{"compound": "Ni3PtAl4", "space_group": "Im-3m, no. 229", "method": "PET-OMAD-S (machine-learned potential)", "transverse speed of sound in a polycrystal [km/s]": 2.556, "elastic Debye temperature [K]": 368.9}
{"compound": "Al2AsSb", "space_group": "P-4m2, no. 115", "method": "r²SCAN", "transverse speed of sound in a polycrystal [km/s]": 3.078, "elastic Debye temperature [K]": 343.3}
{"compound": "Y3Cu2Au", "space_group": "P-3m1", "method": "PET-OMAD-S (machine-learned potential)", "transverse speed of sound in a polycrystal [km/s]": 2.048, "elastic Debye temperature [K]": 247.8}
{"compound": "TiMoN2", "space_group": "Imm2, no. 44", "system": "-1.6% biaxial strain in the (001) plane", "method": "PBEsol", "transverse speed of sound in a polycrystal [km/s]": 5.939, "elastic Debye temperature [K]": 927.8}